1. intermetallic Nb2RhPd in P4/mmm: r2SCAN E_above_hull 39 meV per atom, atomisation energy per atom 5.98 eV/atom, total density of states (TDOS) at EF 0.83 per eV per atom, unrenormalised electronic heat capacity coefficient 7.84 mJ/(mol K²), D_calc 10.36 g cm⁻³
2. Y2H2S in P-3m1: r2SCAN E_above_hull 0.0 meV per atom, atomisation energy per atom 4.61 eV/atom, total density of states (TDOS) at EF 0.14 per eV per atom, unrenormalised electronic heat capacity coefficient 1.70 mJ/(mol K²), D_calc 4.55 g cm⁻³
3. Cu2SiS3 in Cmc2_1: r2SCAN phonon entropy at 50 K 16.8 J/(mol K), phonon entropy at 100 K 52.2 J/(mol K), phonon entropy at 200 K 117.6 J/(mol K), phonon entropy at 298 K 166.2 J/(mol K), phonon entropy at 600 K 263.4 J/(mol K), phonon entropy at 1000 K 337.8 J/(mol K)
4. niobium molybdenum boride (Nb2MoB6) in P6/mmm: r2SCAN E_above_hull 70 meV per atom, atomisation energy per atom 6.78 eV/atom, total density of states (TDOS) at EF 0.32 per eV per atom, unrenormalised electronic heat capacity coefficient 6.84 mJ/(mol K²), D_calc 7.04 g cm⁻³
5. intermetallic YScPt2 in Amm2: r2SCAN E_above_hull 61 meV per atom, atomisation energy per atom 6.16 eV/atom, total density of states (TDOS) at EF 0.69 per eV per atom, unrenormalised electronic heat capacity coefficient 6.52 mJ/(mol K²), D_calc 10.65 g cm⁻³, formation energy with SOC -1.250 eV/atom
6. intermetallic Ag4Ga2Al3 in P3m1: r2SCAN E_above_hull 77 meV per atom, atomisation energy per atom 3.06 eV/atom, total density of states (TDOS) at EF 0.31 per eV per atom, unrenormalised electronic heat capacity coefficient 6.57 mJ/(mol K²), D_calc 7.10 g cm⁻³
7. Ir3Ge7 in Im-3m: r²SCAN, harmonic, at constant volume harmonic heat capacity CV at 298 K (r2SCAN) 235 J/(mol K)
8. barium palladium indium antimonide (Ba2Pd4In3Sb) in P-4m2: r2SCAN E_above_hull 79 meV per atom, atomisation energy per atom 3.74 eV/atom, total density of states (TDOS) at EF 0.42 per eV per atom, unrenormalised electronic heat capacity coefficient 10.0 mJ/(mol K²), D_calc 7.84 g cm⁻³, formation energy with SOC -0.721 eV/atom
9. intermetallic WCoNi2 in I-4m2: r2SCAN E_above_hull 61 meV per atom, atomisation energy per atom 5.48 eV/atom, total density of states (TDOS) at EF 0.61 per eV per atom, unrenormalised electronic heat capacity coefficient 5.72 mJ/(mol K²), D_calc 12.91 g cm⁻³, formation energy with SOC 0.021 eV/atom
10. Y5NiSe4 in I4/m: PBEsol+DMFT electronic specific-heat coefficient γ 17.33 mJ/(mol K²)
11. intermetallic CaSc5In3 in P6_3/mcm: r2SCAN E_above_hull 37 meV per atom, atomisation energy per atom 3.71 eV/atom, total density of states (TDOS) at EF 0.67 per eV per atom, unrenormalised electronic heat capacity coefficient 14.22 mJ/(mol K²), D_calc 4.67 g cm⁻³
12. NbWMoS6 in P3m1, -3% uniaxial strain along [11-20]: PBEsol+DMFT (remark: doubtful: differences from other cells or methods may come from unequal k-meshes, smearings or other settings) electronic specific-heat coefficient γ 6.741 mJ/(mol K²)